First-principles data

Ba₂Ag₃Zn₄In (P-4m2) / r2SCAN meta-GGA / ħω_p (intraband, unscreened) 3.95 eV / minimum Drude plasma frequency over polarization directions 3.12 eV / lowest plasmon energy ħω_pl 9.36 eV / localized surface plasmon resonance quality factor −ε1/ε2 at 633 nm 0.95 / αs (opaque sample) 30 % / light transmittance τv of a 10 nm layer 31 %
Y₂Co₂IrB₆ (Cmmm) / r2SCAN meta-GGA / ħω_p (intraband, unscreened) 2.75 eV / minimum Drude plasma frequency over polarization directions 2.23 eV / lowest plasmon energy ħω_pl 18.77 eV / αs (opaque sample) 44 % / light transmittance τv of a 10 nm layer 21 % / bandwidth of hyperbolic dispersion 0.00 eV
YPd₂P₂ (P4/nmm) / r2SCAN meta-GGA / ħω_p (intraband, unscreened) 4.16 eV / minimum Drude plasma frequency over polarization directions 2.77 eV / lowest plasmon energy ħω_pl 17.97 eV / αs (opaque sample) 44 % / light transmittance τv of a 10 nm layer 30 % / bandwidth of hyperbolic dispersion 0.00 eV
Cs2HgI (Cmcm) / r2SCAN+rVV10 / ħω_p (intraband, unscreened) 2.27 eV / minimum Drude plasma frequency over polarization directions 0.30 eV / lowest plasmon energy ħω_pl 1.88 eV / transparency window width above the plasmon energy 1.17 eV / αs (opaque sample) 75 % / light transmittance τv of a 10 nm layer 85 %